Ga2TeSe (space group P-6m2, #187)
functional: DFT-LDA
cell volume V: 418.1 Å³
number of formula units Z: 4
volume per atom: 26.13 Å³

CdIn2SnAs4 (space group I-42m, #121)
functional: r²SCAN+rVV10
unit cell volume (Z = 2): 448.8 Å³

Cs2CrPu2Se6 (space group C2/m)
functional: r²SCAN+rVV10
cell volume: 718.1 Å³
number of formula units Z: 2

SCl2 (space group P212121)
functional: r²SCAN+D4
conventional cell volume (24 atoms): 625.9 Å³
volume per atom: 26.08 Å³

W2Re (space group Fmmm, #69)
functional: EAM (force field)
volume of the unit cell (12 atoms): 178.3 Å³

BaMg3Se4 (space group P63/mmc, #194)
functional: r2SCAN meta-GGA
volume of the unit cell: 381.2 Å³
number of formula units Z: 2

Zr4CoAg (space group P4/mmm, #123)
functional: r2SCAN meta-GGA
volume of the conventional unit cell: 119.9 Å³
number of atoms in the cell: 6
volume per atom: 19.98 Å³

GaAl5Sb6 (space group P31m, #157)
functional: r²SCAN+rVV10
cell volume V: 348.7 Å³
number of formula units Z: 1

In3Ga5Sb8 (space group I-4m2)
functional: r2SCAN meta-GGA
conventional cell volume (32 atoms): 999.8 Å³
volume per atom: 31.24 Å³

Bi7Si (space group Pm-3m)
functional: DFT (PBEsol)
cell volume: 252.7 Å³
number of formula units Z: 1

Mg4Rh3Pt (space group I4/mmm, #139)
functional: r2SCAN meta-GGA
cell volume V: 237.8 Å³
number of formula units Z: 2

La2NpZrN4 (space group P2/m, #10)
functional: r2SCAN meta-GGA
cell volume: 124.2 Å³
number of formula units Z: 1
volume per atom: 15.53 Å³

Na4C4P3N (space group Fmm2)
functional: PET-OMat-S (machine-learned potential)
cell volume V (Z = 4): 1064 Å³

MgCd4Te5 (space group R3m)
functional: r2SCAN meta-GGA
cell volume (hexagonal axes): 1049 Å³
number of formula units Z: 3
volume per atom: 34.96 Å³

Ni12Sn3Sb (space group P4/mmm, #123)
functional: r2SCAN meta-GGA
volume of the conventional unit cell (Z = 1): 200.6 Å³

BaTi(PO4)2 (space group C2/m, #12)
functional: r²SCAN+rVV10
cell volume (24 atoms): 326.4 Å³
volume per atom: 13.60 Å³